DFT results

## Mg₆Zn₅In (P2/m)
DFT-r2SCAN results
reflectance (λ = 450 nm): 81 %
reflectance (λ = 550 nm): 74 %
reflectance (λ = 633 nm): 84 %
reflectance (λ = 650 nm): 87 %

## BiGa2S4 (P4/nnc), at 600 K
DFT-r2SCAN results
phonon frequency below which 50% of the heat is carried: 32 cm⁻¹
phonon frequency below which 90% of the heat is carried: 105 cm⁻¹

## Ca₃Al₂TiSi₃O₁₃F₂ (P1̄)
DFT-r2SCAN results
V/N: 11.0 Å³ per atom

## Cs5InBr6 (C2/m)
r2SCAN+rVV10 results
nearest-neighbour In–Br distance: 3.38 angstrom
nearest-neighbour Cs–Br distance: 3.55 angstrom

## LiNdBe₂H₈ (P3̄)
r2SCAN shifted to the HSE06 gap results
long-wavelength refractive index: 1.98
high-frequency relative permittivity: 3.91
n(589 nm): 2.05
long-wavelength Δn: 0.023
589 nm birefringence: 0.041
V_d: 18

## P-Cu₂MoS₄, phosphorus substituting for sulfur, in the growth that favours it most
r2SCAN+rVV10 with HSE06 band edges results
ΔE_f(q = +1) with the Fermi energy at the VBM: 1.90 eV
ΔE_f(q = 0) with the Fermi energy at the VBM: 2.13 eV
ΔE_f(q = -1) with the Fermi energy at the VBM: 3.32 eV

## Tl₂MoO₄ (C2), neutral vacancy on the oxygen sublattice, O-rich
r2SCAN+rVV10 results
energy of formation: 4.68 eV

## ZrAg₂Zn (P4mm)
DFT-r2SCAN results
imaginary part of the dielectric constant due to interband transitions at 3 eV: 8.4
imaginary part of the dielectric constant due to interband transitions at 5 eV: 6.6

## β-Si₃N₄, oxygen in an interstitial position
r2SCAN with HSE06 band edges results
no. of unpaired e⁻ (charge +1): 1
no. of unpaired e⁻ (charge 0): 0.00
no. of unpaired e⁻ (charge -1): 1
no. of unpaired e⁻ (charge -2): 0.00

## CaHfS₃ (Pnma)
r2SCAN shifted to the HSE06 gap results
a-axis refractive index at 589 nm: 3.06
real part of the refractive index for E ∥ b at 589 nm: 2.99
refractive index along the c axis at 589 nm: 2.96

## Cu₂ZrS₃ (C2/m)
HISS+SOC results
calculated band gap E_g: 1.89 eV

## Nb₂Fe₃Ru (P6₃/mmc), double counting: fixed, bands: pbesol, kelvin: 600
PBEsol+DMFT at 600 K with a fixed double counting results
percentage of magnetic-ion-derived states at the poorer edge of the DMFT gap E_g, reported as 0 if E_g is zero or set by a wide band: 0.00 %